Task: estimate the DFT (r2SCAN) result for NaNbSe2 in P6_3/mmc, No. 194.
Answer: rigidity modulus 44.5 GPa, Young's modulus 110 GPa, Poisson's ratio ν 0.23, theoretical density 5.57 g cm⁻³, modulus of hydrostatic compression 68.1 GPa and A^U 0.08